First-principles data

Q: What does r2SCAN meta-GGA give for Zn2MnSr2As2O2 (I4/mmm, #139) (remark: the magnetic order is undecided)?
A: The maximum local magnetic moment is 3.93 μB, the saturation magnetic polarisation Js is 0.36 T, the magnitude of the spin polarisation P at the Fermi energy is 36 % and the energy of the lowest non-ferromagnetic order relative to the ferromagnetic state is -4 meV per magnetic atom.

Task: estimate the r2SCAN meta-GGA result for Sr2In7Ga (P-4m2).
Answer: reflectance at 450 nm 69 %, reflectance at 550 nm 58 %, reflectance at 633 nm 58 % and reflectance at 650 nm 58 %

Q: What does r2SCAN+rVV10 give for Ta2O5 (C2/m, #12)?
A: The dE_g/dP is -6.3 meV/GPa, the computed band gap volume deformation potential is 1.40 eV, the computed change in the smallest direct energy gap per unit volumetric strain is 3.63 eV and the incompressibility K is 222 GPa.

Task: estimate the r2SCAN+U+rVV10 result for CuTlLiBr4 (P-1, #2).
Answer: E_above_hull 57 meV/atom, density 4.97 g/cm^3 and formation enthalpy with spin-orbit coupling -0.879 eV per atom

Task: estimate the HSE06 hybrid DFT result for hole carriers in PrP5 (P21/m, #11).
Answer: maximum power factor per unit relaxation time (PF/τ) at 300 K 5.7 ×10¹⁰ W/(m K² s), maximum power factor per unit relaxation time (PF/τ) at 600 K 18 ×10¹⁰ W/(m K² s) and maximum power factor per unit relaxation time (PF/τ) at 900 K 31 ×10¹⁰ W/(m K² s)

Q: What does r2SCAN+rVV10 give for C14H18Br2N2 (P1, #1)?
A: The mean atoms-in-molecules (AIM) basin volume for C is 9.9 Å³, the mean atoms-in-molecules (AIM) basin volume for H is 6.0 Å³, the mean atoms-in-molecules (AIM) basin volume for N is 10.7 Å³ and the mean atoms-in-molecules (AIM) basin volume for Br is 43.0 Å³.

Task: estimate the r2SCAN meta-GGA result for Mg5Pd4Al4 (I4/m).
Answer: imaginary part of the interband dielectric function at 3 eV 7.6 and imaginary part of the interband dielectric function at 5 eV 4.3

Task: estimate the r2SCAN+rVV10 result for SnKS4 (P21/c, #14).
Answer: electron effective mass for density of states calculations 2.4 mₑ, 300 K effective density of conduction-band states NC 9.5e+19 cm^-3, splitting between the lowest and second-lowest conduction bands 0.00 eV, effective mass of holes 1.4 mₑ, density-of-states mass md* for holes 1.4 mₑ and effective density of states in the valence band at 300 K 4.2e+19 cm^-3

Task: estimate the rev-vdW-DF2 result for Sn2Au (Pnnm, #58) (+4.5% equibiaxial strain in (010)) (remark: doubtful: it relaxed to a cell whose proportions differ from the given one's by over 8%).
Answer: lowest optical phonon frequency at Γ (imaginary shown as negative) 40.82 cm⁻¹

Q: What does r2SCAN meta-GGA give for In2Sn2Sb3 (R-3m)?
A: The vF (rms) is 10.24 10⁵ m/s, the intraband plasma frequency for a-axis polarisation is 5.99 eV, the b-axis plasma frequency is 5.99 eV and the ωp,c is 5.62 eV.

Q: What does r2SCAN meta-GGA give for Cr2SrBaO8 (R-3, #148)?
A: The elastic constant C11 is 76.1 GPa, the elastic constant C12 is 40.9 GPa, the elastic constant C13 is 38.8 GPa, the elastic constant C33 is 50.8 GPa, the elastic constant C44 is 32.2 GPa and the elastic constant C14 is 10.0 GPa.

Measurements on WO2 (δ, P21/c) find a density of 10.82 g/cm³ (theoretical (X-ray) density).
Task: estimate the r2SCAN+U result for WO2 (C2/c, #15).
Answer: density 9.11 g/cm^3